Simulation summary

At the r²SCAN level, Ca2LaTaO6 (Pc) (remark: signs depend on the cell's orientation) shows a piezoelectric stress coefficient (e31) of -0.33 C/m², a piezoelectric stress coefficient (e32) of 0.47 C/m², a piezoelectric stress coefficient (e33) of -0.12 C/m² and a piezoelectric stress coefficient (e35) of 0.46 C/m².
At the PBEsol+U level, Cu5Sc5O13 (P1) (remark: signs depend on the cell's orientation) shows a piezoelectric stress coefficient (e11) of 0.29 C/m², a piezoelectric stress coefficient (e12) of 1.59 C/m², a piezoelectric stress coefficient (e13) of 1.11 C/m², a piezoelectric stress coefficient (e14) of -0.26 C/m², a piezoelectric stress coefficient (e15) of 0.25 C/m² and a piezoelectric stress coefficient (e16) of -0.34 C/m².
At the r²SCAN+rVV10 and r²SCAN level, Ga₄Ba₅Te₄S₇ (Imm2) (remark: signs depend on the cell's orientation) shows a piezoelectric stress coefficient (e15) of -0.10 C/m², a piezoelectric stress coefficient (e24) of 0.20 C/m², a piezoelectric stress coefficient (e31) of -0.15 C/m², a piezoelectric stress coefficient (e32) of -0.03 C/m² and a piezoelectric stress coefficient (e33) of 0.24 C/m².
According to r²SCAN, Na₃YC₃O₉ (Ama2) (remark: signs depend on the cell's orientation) has a piezoelectric stress coefficient (e15) of -0.10 C/m², a piezoelectric stress coefficient (e24) of -0.27 C/m², a piezoelectric stress coefficient (e31) of -0.16 C/m², a piezoelectric stress coefficient (e32) of -0.28 C/m² and a piezoelectric stress coefficient (e33) of 0.07 C/m².